First-principles data

[r2SCAN meta-GGA] HNaO in P21/c, #14: density ρ = 2.27 g cm⁻³, decomposition energy ΔE_d (compound minus competing phases) = -137 meV per atom, cohesive energy E_c = 3.53 eV/atom; vs experiment: HNaO (Cmcm): density 2.03 g/cm³, cohesive energy 999.75 kJ/mol (enthalpy of atomisation at 298.15 K)